DFT results

We ran DFT-r2SCAN on orthorhombic La₃Ga₂P (lanthanum gallium phosphide) (Cmmm) and found that its magnetization M is 0.00 Bohr magnetons per atom.
When Sn2WO5 (P21/c) is calculated with r2SCAN+rVV10, the single-axis rms displacement u_rms (Sn, 0 K) is 0.040 Å, the single-axis rms displacement u_rms (W, 0 K) is 0.030 Å and the single-axis rms displacement u_rms (O, 0 K) is 0.060 Å.